DFT results

TiPt12Ga3 (P4/mmm) by r2SCAN -> conventional cell volume 239.4 Å³, number of atoms in the cell 16, volume per atom 14.96 Å³
LaFeGa5Ge (P4mm) by r2SCAN -> unit cell volume 149.4 Å³, number of formula units Z 1